{"compound": "TaON", "space_group": "C2/m", "method": "r2SCAN", "largest principal value of the lattice thermal conductivity tensor at room temperature calculated with the r²SCAN functional [W/mK]": 12.30}